Computed values

[Boltzmann equation in r2SCAN] aluminum vanadium oxide (AlVO4) in C2/m, monoclinic, temperature: 600: isotropic average of the lattice thermal conductivity at 600 K at the r2SCAN level = 7 W/m-K, lattice contribution to the thermal conductivity along the least conducting axis at 600 K, calculated by solving the BTE with the r²SCAN functional = 5.23 W/m-K, r2SCAN Boltzmann-transport lattice thermal conductivity anisotropy (highest/lowest direction) at 600 K = 1.78, mean phonon Γ/ω at 600 K (r2SCAN BTE) = 3.7 %, off-diagonal fraction κOD/κL at 600 K (BTE, r2SCAN) = 14 %